Calculated properties

Na<sub>2</sub>UO<sub>2</sub>(BO<sub>3</sub>) in Cmcm, (110) surface plane, O termination above U / r2SCAN+U / outward relaxation of surface O atoms relative to the slab center: -0.35 Å
Ca<sub>6</sub>Sn<sub>2</sub>NF in Fm-3m, electron transport / r2SCAN + SOC (remark: The undoped crystal's own electrons and holes change the coefficient by 10 μV/K or more up to 10¹⁸ per cm³ at 600 K and up to 10¹⁹ at 900 K, and the second set's often at heavier doping and lower temperature too. Those values hang on the gap, and on giving electrons and holes the same relaxation time. r2SCAN usually makes a gap too narrow. HSE06 gives these bands a gap of 0.51 eV) / thermoelectric power (TEP) at 900 K with doping of 1e+18 per cubic centimetre: -23 μV/K / thermoelectric power (TEP) at 900 K with doping of 1e+19 per cubic centimetre: -180 μV/K / thermoelectric power (TEP) at 900 K with doping of 1e+20 per cubic centimetre: -151 μV/K
HfFePt2 in P4/mmm / r2SCAN + SOC / spin magnetisation: 0.39 T
NiOTe in P4/nmm / r²SCAN / elastic constant C<sub>11</sub>: 204 GPa / elastic constant C<sub>12</sub>: 139 GPa / elastic constant C<sub>13</sub>: 43.4 GPa / elastic constant C<sub>33</sub>: 60.6 GPa / elastic constant C<sub>44</sub>: 17.2 GPa / elastic constant C<sub>66</sub>: 85.3 GPa
FeHfCl<sub>6</sub> in C2/c / r2SCAN+U+rVV10 shifted to the HSE06 gap / direct absorption edge (α = 1 μm⁻¹): 4.11 eV / calculated absorption threshold measured from the band-gap energy: 0.50 eV / direct absorption edge (α = 10 μm⁻¹): 4.76 eV / linear absorption coefficient (direct transitions, 589 nm): 0.00 per μm / ideal solar cell efficiency η (thickness L = 0.5 μm, direct absorption): 0.3 %
Ru<sub>2</sub>Rh in I4/mmm / HISS / V/N: 13.2 Å³ per atom
PuSeS in P2<sub>1</sub>/c / r²SCAN / average Bader charge of Pu: 1.77 e / average Bader charge of Se: -0.53 e / average Bader charge of S: -1.24 e
La<sub>2</sub>Rh<sub>4</sub>PtGe<sub>3</sub> in P-4m2 / r²SCAN / V/N: 18.7 Å³ per atom